Calculated properties

Within HSEsol, Sn$_{7}$ZrMg$_{8}$As$_{16}$ (I$\bar{4}$) is found to have a cell volume V (64 atoms) of 1732 Å³.
Within PBE, HfWO4 (Pmn21) is found to have a cell volume of 146.3 Å³, a number of formula units Z of 2 and a volume per atom of 12.20 Å³.
Within r²SCANh, cubic Laves phase Al$_{2}$Gd is found to have a unit cell volume (Z = 8) of 491.0 Å³.
Within r²SCAN+rVV10, TiSe$_{2}$ (R$\bar{3}$m) is found to have a unit-cell volume (hexagonal axes) of 218.0 Å³ and a number of atoms in the cell of 9.
YPd2In (Fm-3m) was studied in r²SCAN, where its cell volume V (Z = 4) equals 307.7 Å³ and its volume per atom equals 19.23 Å³.
Rh$_{3}$As$_{2}$ (P$\bar{4}$m2) was studied in PBE, where its unit cell volume (5 atoms) equals 78.90 Å³.
Within GFN1-xTB (tight binding), MoW$_{2}$NbS$_{8}$ (Pmm2) is found to have a cell volume of 203.8 Å³, a number of atoms in the cell of 12 and a volume per atom of 16.98 Å³.
Zn$_{3}$CuPt$_{4}$ (I4/mmm) was studied in r²SCAN, where its unit-cell volume (16 atoms) equals 223.4 Å³.
Within r²SCAN, HfScN$_{2}$ (P4/nmm) is found to have a conventional cell volume of 91.60 Å³ and a number of formula units Z of 2.
ZnPt$_{2}$Ba$_{2}$ (R$\bar{3}$m) was studied in r²SCAN+rVV10, where its conventional cell volume (hexagonal axes, Z = 3) equals 494.3 Å³.
2H-LiNbS2 (P63/mmc) was studied in r²SCAN+D3, where its cell volume (Z = 2) equals 123.8 Å³ and its volume per atom equals 15.47 Å³.
NiPtCoFe$_{3}$ (P4mm) was studied in PBEsol, where its volume of the unit cell equals 71.10 Å³ and its number of atoms in the cell equals 6.
Within MACE-MPA-0 (machine-learned potential), ilmenite NiTiO3 (R-3) (remark: not the ground state) is found to have a conventional cell volume (hexagonal axes, Z = 6) of 313.3 Å³ and a volume per atom of 10.44 Å³.
Within r²SCAN, Al2AsSb (P4/mmm) is found to have a unit cell volume of 84.19 Å³ and a number of formula units Z of 1.
LiKTe (Pnma) was studied in PET-OMat-S (machine-learned potential), where its cell volume equals 354.7 Å³ and its number of atoms in the cell equals 12.
In$_{2}$Cu$_{4}$Sr (I4/mcm) was studied in r²SCAN, where its cell volume (Z = 4) equals 519.1 Å³.
Within r²SCAN, NiSi$_{2}$ (Fm$\bar{3}$m) is found to have a unit cell volume of 156.1 Å³ and a number of atoms in the cell of 12.
Ge$_{2}$C$_{3}$ (R3m) was studied in r²SCAN+rVV10, where its unit-cell volume (hexagonal axes, 30 atoms) equals 334.8 Å³.
Within r²SCAN, In$_{4}$B$_{4}$As$_{3}$Bi$_{5}$ (Pmm2) (remark: doubtful: it relaxed to a cell whose proportions differ from the given one's by over 8%) is found to have a unit cell volume of 415.2 Å³ and a number of atoms in the cell of 16.
In$_{3}$AsSb$_{2}$ (I$\bar{4}$m2) was studied in PBEsol, where its volume of the conventional unit cell equals 388.9 Å³ and its number of atoms in the cell equals 12.
Within rigid-ion Morse (force field), Ti$_{2}$NiMnO$_{6}$ (R3) (remark: not the ground state) is found to have a volume of the unit cell (hexagonal axes) of 314.1 Å³ and a number of formula units Z of 3.
Within r²SCAN, As2O3 (Pccn) is found to have a volume of the unit cell of 324.4 Å³ and a number of formula units Z of 4.
Within PBEsol, FeNi$_{3}$ (P6$_{3}$/mmc) is found to have a cell volume V of 84.72 Å³ and a number of atoms in the cell of 8.
Within r²SCAN+U, MnSO4 (Pmn21) is found to have a unit cell volume (Z = 6) of 441.4 Å³.
Within LDA, ZrBaN$_{2}$ (P4/nmm) is found to have a volume of the unit cell of 139.0 Å³ and a number of formula units Z of 2.
NiNaGe (I$\bar{4}$2m) was studied in r²SCAN, where its cell volume V (24 atoms) equals 411.8 Å³.
AgSbH$_{6}$ (Fm$\bar{3}$m) was studied in PBEsol, where its volume of the conventional unit cell (32 atoms) equals 407.3 Å³.
Within LDA, Mo3InTe3 (P63/m) is found to have a unit cell volume of 339.5 Å³ and a number of atoms in the cell of 14.
Within r²SCAN, MnCoRb$_{2}$Se$_{4}$ (C2) is found to have a unit cell volume of 477.8 Å³ and a number of formula units Z of 2.
Within LAK, AgHfGe$_{2}$ (P4/nmm) is found to have a volume of the unit cell (Z = 2) of 148.4 Å³.
W$_{3}$GeSi$_{5}$ (Fmm2) was studied in WC, where its volume of the conventional unit cell (Z = 4) equals 497.1 Å³.
Sc$_{8}$As$_{4}$S$_{3}$ (C2/m) was studied in r²SCAN, where its cell volume V equals 604.5 Å³ and its number of atoms in the cell equals 30.